Simulation summary

1. CNCl [R3m]: r2SCAN+D4 net magnetic moment μ 0.00 μB/atom
2. tetragonal intermetallic ZrNi2Be4 [P42/mnm, No. 136]: r2SCAN meta-GGA net magnetic moment μ 0.00 μB/atom
3. rhombohedral TaNbCCl2 [R3m, No. 160]: r2SCAN+rVV10 net magnetic moment μ 0.00 μB/atom
4. monoclinic ordered AsTe0.75S0.25 [C2/c, No. 15]: r2SCAN+rVV10 net magnetic moment μ 0.00 μB/atom
5. cubic BiPa4Te3 (bismuth protactinium telluride) [Im-3m, No. 229]: DFT (PBEsol) (remark: the magnetic order is undecided) net magnetic moment μ 0.25 μB/atom
6. CuNi3O4 [I4/mmm]: r2SCAN+U net magnetic moment μ 0.00 μB/atom
7. monoclinic Sn2SiSe4 [Pc, No. 7]: r2SCAN meta-GGA net magnetic moment μ 0.00 μB/atom
8. monoclinic FeTh2S5 (iron thorium sulfide) [C2/c, No. 15]: r2SCAN+rVV10 net magnetic moment μ 0.00 μB/atom